Simulation summary

## AgCaZn₃ (space group I4mm)
r²SCAN results
450 nm reflectance: 78 %
550 nm reflectance: 84 %
633 nm reflectance: 81 %
650 nm reflectance: 81 %

## As₂La₆SSe₃ (space group C2/m)
r2SCAN+rVV10 results
450 nm reflectance: 24 %
550 nm reflectance: 18 %
633 nm reflectance: 9 %
650 nm reflectance: 8 %

## Ba2Pd17 (space group R-3m)
r²SCAN results
450 nm reflectance: 51 %
550 nm reflectance: 57 %
633 nm reflectance: 61 %
650 nm reflectance: 62 %

## Ta2RuPt6 (space group C2/m)
r²SCAN results
450 nm reflectance: 56 %
550 nm reflectance: 56 %
633 nm reflectance: 60 %
650 nm reflectance: 61 %

## In₇Sn (space group Fm-3m)
r²SCAN results
450 nm reflectance: 89 %
550 nm reflectance: 89 %
633 nm reflectance: 89 %
650 nm reflectance: 89 %

## Au₄SnSr (space group F-43m)
r²SCAN results
450 nm reflectance: 51 %
550 nm reflectance: 64 %
633 nm reflectance: 55 %
650 nm reflectance: 51 %

## Mo₆TaV (space group P4/mmm)
r²SCAN results
450 nm reflectance: 59 %
550 nm reflectance: 59 %
633 nm reflectance: 60 %
650 nm reflectance: 60 %

## PrNi2As2 (space group P4/nmm)
r²SCAN results
450 nm reflectance: 48 %
550 nm reflectance: 50 %
633 nm reflectance: 48 %
650 nm reflectance: 48 %